film of rhombohedral Ge4As2Te7(0001) on orthorhombic perovskite YScO3(110) by r²SCAN+rVV10 → work of separation 0.38 J/m², shortest distance across 2.90 Å
CdSiAsP (space group Cc, No. 9), niobium-for-silicon substitution, under the most favorable growth conditions for the defect by r²SCAN with HSE06 band edges → formation energy with Fermi level in mid gap 2.38 eV
Sc2TiAl9 (space group P4/mmm, No. 123) by DFT-r2SCAN → mean interband ε2 from 800 to 2500 nm 25
ZrSb (space group Cmcm, No. 63), (010) surface, 15.6 Å thick film by DFT-PBEsol → surface energy 1.0 J/m2
ZrTi2O3 (space group P-62m) by r²SCAN+U → formation energy -2.7 eV/atom
Zr2Ni3Si5 (space group Ibam, No. 72) by DFT-r2SCAN → resistivity times mean free path along worst axis 37.0 ×10⁻¹⁶ Ω m²
ZrGeSi (space group Cmcm, No. 63) by DFT-r2SCAN → formation energy -0.6 eV/atom
RuB2-type osmium diboride by DFT-r2SCAN → resistivity times mean free path along worst axis 18.4 ×10⁻¹⁶ Ω m²
baddeleyite-type hafnium dioxide, defect pair of the hydrogen interstitial and a tantalum-for-hafnium substitution by DFT-r2SCAN → metastable transition level above valence band (+2/+1) 3.64 eV, metastable transition level above valence band (+1/0) 2.08 eV
Mg2SiO4 (space group P-3m1), -0.75% uniaxial strain along [1-100] by DFT-r2SCAN → median energy of the optical transitions 13.27 eV, energy relative to the unstrained cell 0.345 meV/atom, uniaxial stress, positive in tension -1.162 GPa
Rh5IrZn6 (space group Cmmm) by DFT-r2SCAN → absorption of a small sphere in water (400 to 700 nm) 21 μm²/μm³, absorption of a small sphere in water (700 to 1350 nm) 6.6 μm²/μm³
BaVS3 (space group Cmc21) by HSE03 → net magnetic moment 0.2 μB/atom